First-principles data

When CaAl2ThO6 in Pmc21 is calculated with r²SCAN, the volume of the unit cell is 211.0 Å³ and the number of formula units Z is 2.
We ran B3LYP on Tl$_{2}$CdSnSe$_{4}$ in I$\bar{4}$2m and found that its volume of the unit cell (16 atoms) is 513.0 Å³ and its volume per atom is 32.06 Å³.
We ran GAM on ordered In$_{0.875}$Ga$_{0.125}$P$_{0.25}$As$_{0.75}$ in Pmm2 and found that its volume of the unit cell is 463.5 Å³, its number of atoms in the cell is 16 and its volume per atom is 28.97 Å³.
When Tl2ScInI6 in R3 is calculated with r²SCAN+rVV10, the volume of the unit cell (hexagonal axes, Z = 3) is 1259 Å³.
We ran GFN1-xTB (tight binding) on AlB$_{4}$N$_{5}$ in R3m and found that its volume of the unit cell (hexagonal axes) is 208.0 Å³ and its number of atoms in the cell is 30.
When Sr$_{2}$CaPdAl$_{3}$Ge$_{2}$ in Amm2 is calculated with GGA-PBEsol, the volume of the unit cell is 388.2 Å³, the number of atoms in the cell is 18 and the volume per atom is 21.57 Å³.
When RbAg(CN)$_{2}$ in I4/mcm is calculated with r²SCAN, the volume of the unit cell is 539.8 Å³ and the number of atoms in the cell is 24.
We ran r²SCAN+U on CoGaNbO6 in #150 and found that its volume of the unit cell (27 atoms) is 266.5 Å³ and its volume per atom is 9.870 Å³.
We ran vdW-DF-cx on normal spinel MgIn$_{2}$O$_{4}$ and found that its volume of the unit cell (Z = 8) is 742.4 Å³ and its volume per atom is 13.26 Å³.
We ran GFN1-xTB (tight binding) on GeSi$_{11}$ in P31m and found that its volume of the unit cell (Z = 1) is 266.6 Å³.
We ran r²SCAN+rVV10 on CoAsS in Pca2$_{1}$ and found that its volume of the unit cell (12 atoms) is 170.3 Å³ and its volume per atom is 14.19 Å³.
When TiMo2CrB4 in Amm2 is calculated with PET-OMat-S (machine-learned potential), the volume of the unit cell (16 atoms) is 158.3 Å³ and the volume per atom is 9.893 Å³.
When Cr$_{4}$Ga$_{2}$CN in P$\bar{3}$m1 is calculated with r²SCAN, the volume of the unit cell is 93.12 Å³ and the number of formula units Z is 1.
We ran LDA on Al$_{2}$GaB$_{6}$ in R$\bar{3}$m and found that its volume of the unit cell (hexagonal axes) is 230.3 Å³ and its number of formula units Z is 3.
When γ-Ga is calculated with r²SCAN, the volume of the unit cell (40 atoms) is 730.0 Å³.
We ran PET-OMat-S+D3(BJ) (machine-learned potential) on Cs$_{2}$Li$_{2}$SiO$_{4}$ in P$\bar{1}$ and found that its volume of the unit cell (18 atoms) is 286.8 Å³ and its volume per atom is 15.94 Å³.
We ran r²SCAN on KCd$_{2}$Hg$_{2}$Sb$_{3}$ in R$\bar{3}$m and found that its volume of the unit cell (hexagonal axes, 24 atoms) is 772.9 Å³.
We ran r²SCAN on Ca2GdF7 in Immm and found that its volume of the unit cell (Z = 2) is 253.0 Å³.
When InAl$_{3}$AsSb$_{3}$ in Cm is calculated with HSE, the volume of the unit cell is 462.1 Å³ and the number of formula units Z is 2.
We ran HSE on Nb$_{3}$Ag in P4/nmm and found that its volume of the unit cell is 142.2 Å³, its number of formula units Z is 2 and its volume per atom is 17.78 Å³.
When MnTe in P6$_{3}$/mmc is calculated with MACE-MPA-0 (machine-learned potential), the volume of the unit cell is 95.68 Å³ and the number of atoms in the cell is 4.
When matlockite-type YOCl is calculated with r²SCAN, the volume of the unit cell is 101.4 Å³, the number of atoms in the cell is 6 and the volume per atom is 16.90 Å³.
When CuTaO$_{3}$ in Cmcm is calculated with r²SCAN+rVV10 (remark: doubtful: it relaxed to a cell whose proportions differ from the given one's by over 8%), the volume of the unit cell is 294.7 Å³ and the number of formula units Z is 4.
We ran r²SCANh on rock-salt RbCl in Fm-3m and found that its volume of the unit cell is 289.0 Å³, its number of atoms in the cell is 8 and its volume per atom is 36.13 Å³.